Computed values

1. monoclinic Ca3YHf2As6 [C2/m]: r²SCAN E_hull 27 meV/atom, energy of cohesion 4.76 eV per atom, density of states at the Fermi level 0.22 per eV per atom, Sommerfeld constant without mass enhancement 6.2 mJ/(mol K²), ρ_calc 5.93 g/cc, formation energy with SOC -1.397 eV per atom
2. monoclinic InSb2Se [C2/m]: r²SCAN+rVV10 E_hull 63 meV/atom, energy of cohesion 3.00 eV per atom, density of states at the Fermi level 0.015 per eV per atom, Sommerfeld constant without mass enhancement 0.16 mJ/(mol K²), ρ_calc 5.81 g/cc, formation energy with SOC -0.263 eV per atom
3. NiRu [Pm-3m], on the lattice of NiMn: PBEsol+DMFT electronic specific heat coefficient C_el/T 7.562 mJ/(mol K²)
4. CsAg2VSe3S [C2]: r²SCAN+rVV10, harmonic ratio of the frequencies just above and just below the lowest phonon gap in r2SCAN (1 for a gapless spectrum) 1.06, r2SCAN zero-point vibrational energy 27.8 meV/atom, DFT (r2SCAN) vibrational entropy at T = 298 K 325.6 J/(mol K)
5. monoclinic C8H10N2 [P2_1/c]: r²SCAN+rVV10 isochoric molar heat capacity at 50 K 38 J/(mol K), isochoric molar heat capacity at 100 K 74 J/(mol K), isochoric molar heat capacity at 200 K 122 J/(mol K), isochoric molar heat capacity at 298 K 168 J/(mol K), isochoric molar heat capacity at 600 K 286 J/(mol K), isochoric molar heat capacity at 1000 K 374 J/(mol K)
6. Ba5As2 [C2/c]: r²SCAN+rVV10 E_hull 31 meV/atom, energy of cohesion 3.42 eV per atom, density of states at the Fermi level 0.50 per eV per atom, Sommerfeld constant without mass enhancement 8.33 mJ/(mol K²), ρ_calc 4.73 g/cc
7. NbIrCo2 [Ama2]: PBEsol+DMFT electronic specific heat coefficient C_el/T 10.652 mJ/(mol K²)
8. NaSrYH6 [P3]: r²SCAN, harmonic, at constant volume harmonic heat capacity C_V at 298 K (r2SCAN) 112.5 J/(mol K)
9. hexagonal PrCo(CN)6 [P6_3/mmc]: r²SCAN vibrational entropy at 50 K 32 J/(mol K), vibrational entropy at 100 K 95 J/(mol K), vibrational entropy at 200 K 204 J/(mol K), vibrational entropy at 298 K 293 J/(mol K), vibrational entropy at 600 K 479 J/(mol K), vibrational entropy at 1000 K 633 J/(mol K)
10. tetragonal LaIrCuGe2 [I-4m2]: r²SCAN E_hull 97 meV/atom, energy of cohesion 5.18 eV per atom, density of states at the Fermi level 0.61 per eV per atom, Sommerfeld constant without mass enhancement 7.20 mJ/(mol K²), ρ_calc 9.65 g/cc, formation energy with SOC -0.640 eV per atom
11. orthorhombic ZnRh2O5 [Pmn2_1]: PET-OMat, harmonic, on a structure that the potential relaxed and DFT didn't first phononic band gap edge ratio from a machine-learned interatomic potential (upper/lower, 1 when there is no gap) 1.03, vibrational zero-point energy calculated with a machine learning force field 70.1 meV/atom, vibrational entropy at 298 K from a machine-learning potential 141.6 J/(mol K)
12. monoclinic Pd2Pt2Cu3 [C2/m]: r²SCAN E_hull 35 meV/atom, energy of cohesion 4.57 eV per atom, density of states at the Fermi level 0.82 per eV per atom, Sommerfeld constant without mass enhancement 13.58 mJ/(mol K²), ρ_calc 13.8 g/cc, formation energy with SOC -0.104 eV per atom